With r2SCAN+rVV10, we obtain for Fr₃Sb (P6₃/mmc) a permittivity at 633 nm (ε1) of 7.2 and a permittivity at 633 nm (ε2) of 5.3. Calculations on the N(O) defect in dilithium peroxide (C2/m) (atomic chemical potentials pinned by the products of host decomposition) with r2SCAN with HSE06 band edges yield a formation energy with Fermi level at valence band top (charge +1) of 2.34 eV, a formation energy with Fermi level at valence band top (charge 0) of 3.63 eV and a formation energy with Fermi level at valence band top (charge -1) of 7.28 eV. Calculations on KAs(010) (P2₁2₁2₁)/As₂Se₃(010) (P2₁/c) with r2SCAN+rVV10 yield a work of separation of 0.33 J/m², a shortest distance across of 3.09 Å and an interface dipole of -1.86 eV. With HSE, we obtain for Ag₂Ga₂Se₃S (C2) a theoretical least direct gap of 1.76 eV. With r²SCAN, we obtain for NiAgSb2 (P-3m1) a plasma frequency of 5.47 eV, a rms Fermi velocity of 8.44 ×10⁵ m/s, a resistivity times mean free path of 14.4 ×10⁻¹⁶ Ω m², a lowest plasma frequency of 4.13 eV, a highest plasma frequency of 6.03 eV and a resistivity times mean free path along best axis of 12.1 ×10⁻¹⁶ Ω m². With OFR2, we obtain for Hf3TiC2S2 (P-3m1) (+2.4% biaxial strain in the (0001) plane, other dimensions held) (remark: doubtful: the average over energy may be far from the value at the Fermi level itself, and can even change the other way) a density of states within about 0.4 eV of the Fermi level of 0.254 states/eV per atom. With r²SCAN, we obtain for the CoPt–amorphous SiO₂ interface (remark: a learned potential made the glass) an effective work function of 4.824 eV, a work function of the parted electrode of 4.994 eV and a unrelaxed work of separation of 0.586 J/m². With r²SCAN, we obtain for V₂WRu (P4/mmm) a wavelength (dip in reflectance) of 400 nm and a reflectance (dip in reflectance) of 57 %. With HSE06 + spin-orbit coupling, we obtain for In₄GeSb₂Te (I4̄2m) a undoped Seebeck coefficient (300 K) of -317 μV/K, a undoped Seebeck coefficient (600 K) of -165 μV/K and a undoped Seebeck coefficient (900 K) of -121 μV/K. With r²SCAN, we obtain for Sr₂MnTe₃ (Pnma) a mean spins with what they induce (Mn) of 4.92 μB. With GGA-PBEsol, we obtain for K2CaCdSb2 (P-4m2) (-1.2% uniaxial strain along [100]) a lowest optical phonon at the zone centre (negative if imaginary) of 70.67 cm⁻¹. Calculations on orthorhombic antimony(III) selenide (Pnma) with rev-vdW-DF2 yield a median energy of the optical transitions of 2.343 eV. With r2SCAN with HSE06 band edges, we obtain for the V(N) defect in β-NaFeO2-type zinc germanium dinitride (Wyckoff position 4a (0.1, 0.14, 0.39)) (remark: further charges may be stable) a unpaired electrons (charge +3) of 0.00, a unpaired electrons (charge +1) of 0.00, a unpaired electrons (charge 0) of 1 and a unpaired electrons (charge -1) of 0.00. Calculations on Ba₄Ag (I4/m) with r²SCAN yield a volume of 51.9 Å³/atom. Calculations on RbInH2 (Pnma) with r²SCAN yield an electrons per atom (filled shells, H 1s) of 1.2 and a band centre from the valence band top (filled shells, H 1s) of -3.61 eV. Calculations on Hf5VRu4 (P4/mmm) with r²SCAN yield a states at the Fermi level of 0.20 per eV per atom.